Calculated properties

DFT-PBEsol gives Dy₂Pt₃ReSi₄ (#115) a unit cell volume of 168.8 Å³ and a number of formula units Z of 1.
DFT-HSE06 gives Ni3Al (Fm-3m) a unit cell volume (Z = 4) of 175.9 Å³.